Computed values

* Ca3UTi4O12 (Pm): r2SCAN+U nearest neighbours (Ti–O) 1.94 Å, nearest neighbours (Ca–O) 2.34 Å, nearest neighbours (U–O) 2.36 Å
* Zr3MnPd12 (P4/mmm): r2SCAN nearest neighbours (Zr–Pd) 2.75 Å, nearest neighbours (Mn–Pd) 2.79 Å, nearest neighbours (Pd–Pd) 2.79 Å
* CeOsP2 (R-3m): r2SCAN nearest neighbours (Os–P) 2.45 Å, nearest neighbours (Ce–P) 2.82 Å
* Y3Rh2 (P4/mbm): r2SCAN nearest neighbours (Y–Rh) 2.92 Å
* Mn2Ni9In (P4/mmm): r2SCAN nearest neighbours (Ni–Ni) 2.49 Å, nearest neighbours (Mn–Ni) 2.50 Å, nearest neighbours (Ni–In) 2.55 Å
* Sr3Zn3Si2 (Cmcm): r2SCAN nearest neighbours (Zn–Si) 2.46 Å, nearest neighbours (Sr–Zn) 3.14 Å, nearest neighbours (Sr–Si) 3.24 Å
* strontium thioaluminate (SrAl2S4) (Fddd): r2SCAN nearest neighbours (Al–S) 2.24 Å, nearest neighbours (Sr–S) 3.11 Å
* Ba7H12F2 (P-6): r2SCAN nearest neighbours (Ba–H) 2.57 Å, nearest neighbours (Ba–F) 3.09 Å
* C28H24Cd2N6O12 (P-1): r2SCAN+rVV10 nearest neighbours (H–O) 0.98 Å, nearest neighbours (H–C) 1.08 Å, nearest neighbours (N–O) 1.23 Å, nearest neighbours (C–O) 1.24 Å, nearest neighbours (N–C) 1.32 Å, nearest neighbours (C–C) 1.36 Å
* RuPd12Pt3 (P4/mmm): r2SCAN nearest neighbours (Pd–Pd) 2.74 Å, nearest neighbours (Ru–Pd) 2.74 Å, nearest neighbours (Pd–Pt) 2.76 Å
* ScIrPtZn (F-43m): r2SCAN nearest neighbours (Ir–Zn) 2.71 Å, nearest neighbours (Sc–Ir) 2.71 Å, nearest neighbours (Sc–Pt) 2.71 Å
* InV4Se8 (R-3m): r2SCAN nearest neighbours (V–Se) 2.54 Å, nearest neighbours (In–Se) 2.77 Å
* manganese monogermanide (MnGe) (C2/m): r2SCAN nearest neighbours (Mn–Ge) 2.51 Å
* Al2Sn2Se5 (C2/m): r2SCAN+rVV10 nearest neighbours (Al–Se) 2.29 Å, nearest neighbours (Sn–Se) 2.77 Å
* Y2Pt2Zn (Immm): r2SCAN nearest neighbours (Pt–Zn) 2.63 Å, nearest neighbours (Y–Pt) 2.91 Å
* ScAgAuIn (F-43m): r2SCAN nearest neighbours (Ag–In) 2.91 Å, nearest neighbours (Sc–Ag) 2.91 Å, nearest neighbours (Sc–Au) 2.91 Å
* Zr5Ga2C3 (R-3m): r2SCAN nearest neighbours (Zr–C) 2.26 Å, nearest neighbours (Zr–Ga) 2.97 Å
* Sc6MnP2 (P-62m): r2SCAN nearest neighbours (Sc–Mn) 2.68 Å, nearest neighbours (Sc–P) 2.73 Å
* MgHgP2O7 (P-1): r2SCAN nearest neighbours (P–O) 1.51 Å, nearest neighbours (Mg–O) 2.05 Å, nearest neighbours (Hg–O) 2.17 Å
* Rh4PdZn5 (P4/mmm): r2SCAN nearest neighbours (Rh–Zn) 2.57 Å, nearest neighbours (Pd–Zn) 2.63 Å
* CsCaTbCl6 (P312): r2SCAN+rVV10 nearest neighbours (Tb–Cl) 2.65 Å, nearest neighbours (Ca–Cl) 2.73 Å, nearest neighbours (Cs–Cl) 3.44 Å
* V4MoFe3 (Pmmm): r2SCAN nearest neighbours (V–Fe) 2.54 Å, nearest neighbours (V–Mo) 2.57 Å
* Cu2ScS3 (Cmmm): r2SCAN nearest neighbours (Cu–S) 2.29 Å, nearest neighbours (Sc–S) 2.53 Å
* CaRuRhC2 (I-4m2): r2SCAN nearest neighbours (Rh–C) 2.07 Å, nearest neighbours (Ru–C) 2.07 Å, nearest neighbours (Ca–C) 3.10 Å
* BiReO4(OH)2 (P1): r2SCAN nearest neighbours (O–H) 0.97 Å, nearest neighbours (Re–O) 1.73 Å, nearest neighbours (Bi–O) 2.14 Å
* Na2CuBe2O4 (C2/m): r2SCAN nearest neighbours (Be–O) 1.60 Å, nearest neighbours (Cu–O) 1.93 Å, nearest neighbours (Na–O) 2.27 Å
* Cs2Pd(NO2)2Cl2 (P-1): r2SCAN nearest neighbours (N–O) 1.23 Å, nearest neighbours (Pd–N) 2.01 Å, nearest neighbours (Pd–Cl) 2.35 Å, nearest neighbours (Cs–O) 3.13 Å
* Zr3BS2 (C2/m): r2SCAN nearest neighbours (Zr–B) 2.39 Å, nearest neighbours (Zr–S) 2.58 Å
* NbAsO4 (P-1): r2SCAN+rVV10 nearest neighbours (As–O) 1.74 Å, nearest neighbours (Nb–O) 1.91 Å
* La3Au2 (I4/mmm): r2SCAN nearest neighbours (La–Au) 3.20 Å
* Tl3In3CrBr8 (C2/m): r2SCAN+U+rVV10 nearest neighbours (Cr–Br) 2.59 Å, nearest neighbours (In–Br) 3.23 Å, nearest neighbours (Tl–Br) 3.26 Å
* Y3Ag2Sn (Cmmm): r2SCAN nearest neighbours (Y–Ag) 3.09 Å, nearest neighbours (Y–Sn) 3.17 Å